{"formula": "CsC2O2", "sg": "C2/m", "case": "-2.4% uniaxial strain along [010]", "xc": "r²SCAN", "energy difference ΔE with respect to the unstrained lattice [meV atom⁻¹]": 0.965, "σ (uniaxial, tension positive) [GPa]": -0.679}
{"formula": "Mo₅V₆As", "sg": "Immm", "xc": "r²SCAN", "mean Bader atomic volume of vanadium [Å^3]": 10.6, "mean Bader atomic volume of molybdenum [Å^3]": 17.6, "mean Bader atomic volume of arsenic [Å^3]": 18.8}